Computed values

rVV10 gives orthorhombic C2H6S2 (space group #19) (under +1.5% shear between [100] and [010]) (remark: doubtful: the cell isn't fully relaxed) a hole effective mass (harmonic mean over directions) of 4.093 m0, an energy difference ΔE with respect to the unstrained lattice of 0.080 meV per atom and a stress in shear of 0.045 GPa.